Computed values

Q: What does r2SCAN give for Ca2Pd3Si2 (C2/m)?
A: The energy above the convex hull is 66 meV/atom, the E_coh is 4.46 eV atom⁻¹, the Fermi-level density of states is 0.26 per eV per atom, the bare electronic specific heat coefficient γ is 4.34 mJ/(mol K²) and the D_calc is 5.67 g/cm^3.